Calculated properties

K2InBr3 (Immm) was studied in vdW-DF-cx, where its unit-cell volume (12 atoms) equals 426.8 Å³. RbAuBr3 (C2/m) was studied in r²SCAN+rVV10, where its unit cell volume equals 652.0 Å³ and its number of atoms in the cell equals 20. Within r²SCAN+rVV10, Ca4O3 (R-3m) is found to have a cell volume (hexagonal axes, 21 atoms) of 349.9 Å³. Within OFR2, Ti5Ta (P-62m) is found to have a cell volume V of 103.0 Å³ and a number of formula units Z of 1.